Q: What does HSE06 with 10% exact exchange give for RbCrCl$_3$ (I4/mcm) (share: 10)?
A: The HSE06 band gap with 10% exact exchange is 0.09 eV.